Simulation summary

Rb2MnF6 (Fm-3m) by r2SCAN+U → magnetic polarization J 0.23 T
CuCdPu₂O₈ (Cmmm) by r²SCAN → magnetic polarization J 0.23 T